First-principles data

compound  symmetry  method  result
Cm₆TeO₁₂  R-3, rhombohedral  r2SCAN meta-GGA  Pugh's ratio B/G 2.25; longitudinal sound velocity 4.58 km s⁻¹; transverse speed of sound 2.42 km s⁻¹; Debye velocity 2.70 km s⁻¹; Debye characteristic temperature 327 K; κ_L,min 0.86 W/(m·K)
Sr2Ni4SnSb3  P-4m2  r2SCAN meta-GGA  unscreened intraband plasma energy 4.30 eV; unscreened plasma energy (minimum over polarisation directions) 3.14 eV; lowest plasmon energy 14.09 eV; −ε′/ε″ (633 nm) 0.33; solar absorptance at zero transmittance 45 %; visible light transmittance of a 10 nm film 48 %